1. orthorhombic NaLa(CO3)2 in Pmc21, no. 26: r2SCAN+rVV10 highest AO figure of merit for longitudinal acoustic waves 1.37 10⁻¹⁵ s³/kg, largest Brillouin scattering figure of merit n⁷p²/ρv 68.4 10⁻⁹ m² s/kg, pressure dependence of the mean index of refraction d⟨n⟩/dP 3.92 10⁻³ per GPa, maximum stress-optic constant C 5.90 per TPa
2. trigonal Hf2(CN2)N2 in P-3m1, no. 164: r2SCAN+rVV10 highest AO figure of merit for longitudinal acoustic waves 3.46 10⁻¹⁵ s³/kg, largest Brillouin scattering figure of merit n⁷p²/ρv 593 10⁻⁹ m² s/kg, pressure dependence of the mean index of refraction d⟨n⟩/dP 2.30 10⁻³ per GPa
3. monoclinic ZrTiO4 (zirconium titanate) in C2/c, no. 15: r2SCAN+rVV10 highest AO figure of merit for longitudinal acoustic waves 1.40 10⁻¹⁵ s³/kg, largest Brillouin scattering figure of merit n⁷p²/ρv 171 10⁻⁹ m² s/kg, pressure dependence of the mean index of refraction d⟨n⟩/dP 0.26 10⁻³ per GPa, maximum stress-optic constant C 7.70 per TPa